At the r2SCAN with spin-orbit coupling, self-consistent level, MnFePt2 [P4/mmm] shows a self-consistent r2SCAN magnetocrystalline anisotropy constant K of -7.64 MJ/m³ and a self-consistent r2SCAN magnetic anisotropy energy per magnetic atom of -1.361 meV.